DFT results

We ran r2SCAN+rVV10 on non-crystalline In9As34Se57 (at.%) (remark: a learned potential made the glass) and found that its mass density (ρ) is 4.68 g/cc.

We ran r2SCAN+U+rVV10 on Sr3LaBi4Cu2O12 (P1, triclinic) and found that its average Sr Bader charge is 1.61 e, its average La Bader charge is 2.12 e, its average Bi Bader charge is 1.56 e, its average Cu Bader charge is 1.14 e and its average O Bader charge is -1.29 e.